First-principles data

Ca3Ni6SiB2 in R-3m was studied in r²SCAN, where its imaginary dielectric function ε2 (interband only) at 0.5 eV equals 71, its imaginary dielectric function ε2 (interband only) at 0.75 eV equals 52, its imaginary dielectric function ε2 (interband only) at 1 eV equals 39, its imaginary dielectric function ε2 (interband only) at 1.25 eV equals 29, its imaginary dielectric function ε2 (interband only) at 1.5 eV equals 22 and its imaginary dielectric function ε2 (interband only) at 2 eV equals 11.
tetragonal Ag2LaSi2 in I4/mmm, tetragonal was studied in r²SCAN, where its bulk modulus B equals 97 GPa.